BaYbInF7 (P2/c)
functional: DFT (r2SCAN)
formation energy: -3.62 eV/atom